First-principles data

r²SCAN+rVV10 run on bilayer MoTe2 finished: layer-breathing force constant per unit area (K_z) = 59.8 GPa/nm, shear stiffness per unit area = 26.0 GPa/nm, vertical distance between the layers' facing surface atoms = 3.509 Å
r²SCAN+rVV10 run on bilayer PdTeSe finished: layer-breathing force constant per unit area (K_z) = 144 GPa/nm, shear stiffness per unit area = 49.7 GPa/nm, vertical distance between the layers' facing surface atoms = 2.39 Å
r²SCAN+rVV10 run on AgIO3 homobilayer (remark: this method failed a lab check: normal stiffness) finished: layer-breathing force constant per unit area (K_z) = 133.5 GPa/nm
r²SCAN+rVV10 run on bilayer TaMn2Te3 finished: layer-breathing force constant per unit area (K_z) = 53.6 GPa/nm, shear stiffness per unit area = 16.7 GPa/nm, vertical distance between the layers' facing surface atoms = 2.784 Å